Calculations on Tl3PS4 (I-43m) with rev-vdW-DF2 yield a formation enthalpy of -0.40 eV per atom.
Calculations on Ba₃Ga₅Si (No. 187) with r²SCAN yield a crystallographic density Dx of 5.16 g/cm^3, an energy relative to competing phases of 22 meV/atom, a cohesive energy of 3.34 eV per atom and a total density of states (TDOS) at EF of 0.55 per eV per atom.
With HSEsol, we obtain for delafossite CuInO₂ (at 6 GPa) a calculated energy gap of 1.89 eV.
With PBE0@PBE, we obtain for the ferroelectric LiTaO₃(11-20) surface (slab thickness = 10.3 Å) a calculated energy gap of 6.05 eV. Experimentally, bulk LiTaO3 (R3c) has a band gap of 4.7 eV.
With r²SCAN, we obtain for LaPd2Ge (R-3m) a magnetic moment per atom of 0.00 μ_B/atom.
With r²SCAN, we obtain for ZrTi2Sn (P42/mmc) a formation enthalpy of -0.33 eV per atom.
With PBEsol, we obtain for Li₃Sb (No. 225) (at 4.5 GPa) a bulk modulus of 50 GPa.
Calculations on NaRaF3 (P4/mbm) with r²SCAN+rVV10 yield a lowest zone-centre optical mode frequency of -5 cm⁻¹ and an ω_max(Γ) with LO–TO splitting of 445 cm⁻¹.
With HSE06, we obtain for NaAlSiO₄ (No. 82) a calculated Eg (direct) of 6.71 eV, a crystallographic density Dx of 2.51 g/cm^3 and an energy relative to competing phases of 7 meV/atom. When NaAlSiO4 (nepheline, P63) is measured, the density is 2.6 g/cm³ (printed as specific gravity).
With HSE06, we obtain for BaHfV₂O₈ (No. 164) a calculated energy gap of 4.69 eV.
With r²SCAN+U, we obtain for Li₄MnCr₃O₈ (No. 12) a maximum atomic magnetic moment μ_max of 3.34 μB, a μ_0M_s of 0.00 T and an E(lowest non-FM order) − E(FM) of -39 meV per magnetic atom.
Calculations on a sheet of GaTe with PW91 (remark: doubtful) yield a mh* (harmonic average over directions) of 1.999 m_e.